| Formula | Symmetry | Method | Cell volume (10 atoms) [Å³] |
|---|---|---|---|
| triclinic NbZr3Sc | P-1 | r2SCAN | 223.5 |